r2SCAN+rVV10 predicts that C7H6CuN5 (P21) has a principal EFG component Vzz at the Cu site of 3.87 ×10²¹ V/m², an EFG asymmetry parameter η at the Cu site of 0.38, a magnitude of the Cu quadrupole coupling constant of 20.6 MHz and a max. NQR freq. (Cu) of 10.5 MHz.

HSE06 gives CuAl3O6 (R3) a computed minimum direct band gap of 2.77 eV.

r2SCAN predicts that Pd2CuGa6 (P-3m1) has a spectral width of the hyperbolic regime of 0.00 eV and a ⟨ε2^inter⟩ (800–2500 nm) of 42.

r2SCAN+U+rVV10 predicts that Cs2SrCrCl6 (I4/mmm) has a formation energy of -2.20 eV/atom.

HSE06 gives CrSn2 (I4/mmm, no. 139) a computed direct band gap of 0.494 eV, a modulus of rigidity (Hill average) of 71.25 GPa, a Hill Young's modulus EH of 177.4 GPa, a c11 of 199.8 GPa, a c12 of 71.47 GPa and a c13 of 86.81 GPa.

r2SCAN+rVV10 gives a (01-1)-oriented surface of Rb4Fe2S5 (P-1, no. 2) (top layer Rb, then 2 Rb) an isotropic part of the surface stress tensor (positive for tension) of 0.1 N/m.

r2SCAN+rVV10 gives FeC4PH12Br4 (F-43m, no. 216) a mean atomic volume of 14.9 Å³ per atom.

r2SCAN+rVV10 predicts that Ba3Au4P2 (C2/m, no. 12) has a C46 of -2.1 GPa.

r2SCAN with spin–orbit coupling gives scandium(III) telluride (C2/m, no. 12) (remark: The undoped crystal's own electrons and holes change the coefficient by 10 μV/K or more up to 10¹⁹ per cm³ at 300 K, up to 10²⁰ at 600 K and up to 10²⁰ at 900 K, and the second set's often at heavier doping and lower temperature too. Those values, of which some even have their sign reversed, hang on the overlap, and on giving electrons and holes the same relaxation time. r2SCAN can close a real gap. HSE06 gives these bands a gap of 0.22 eV) a lowest principal conductivity over scattering time at 300 K without doping of 2.7 ×10¹⁸ per Ω m s, a lowest principal conductivity over scattering time at 600 K without doping of 5.7 ×10¹⁸ per Ω m s and a lowest principal conductivity over scattering time at 900 K without doping of 9.1 ×10¹⁸ per Ω m s.

PET-OMat-S (machine-learned potential) predicts that Ti3Mo3N4 (P4mm, no. 99) (remark: without LO-TO splitting) has an ω_max(Γ) of 591 cm-1.

r2SCAN+rVV10 predicts that tetragonal HfO2(101) covered by hexagonal Nb2GaC(0001) has a shortest film–substrate distance of 2.17 Å and an interfacial dipole shift of 0.68 eV.

PBEsol+DMFT predicts that RbCrS2 (R3m, no. 160) has a maximum dynamically screened moment of a d shell in the paramagnetic state of 3.155 μ_B and a largest instantaneous d-shell magnetic moment of 3.354 μ_B.

r2SCAN predicts that Mg5Hg3 (P63/mcm, no. 193) has a real part of the dielectric constant at a wavelength of 633 nm of -25 and an absorptive part ε2 of the complex permittivity for 633 nm light of 22.

r2SCAN predicts that ScZn2Sn (P4/mmm, no. 123) has a computed band gap with SOC of 0.00 eV.

r2SCAN predicts that YZrAu4 (P4/mmm) (remark: metallic, and in good metals electrons carry most of the heat) has a K/G of 2.78, a longitudinal wave velocity of 3.81 km/s, a vt of 1.88 km/s, an average speed of sound of 2.11 km/s, a θD of 233 K and a lower limit of lattice thermal conductivity of 0.58 W/mK.

r2SCAN+U gives Ba2MnTaO6 (C2/c, no. 15) a K/G of 1.74, a longitudinal wave velocity of 5.90 km/s, a vt of 3.37 km/s, an average speed of sound of 3.74 km/s, a θD of 469 K and a lower limit of lattice thermal conductivity of 1.2 W/mK.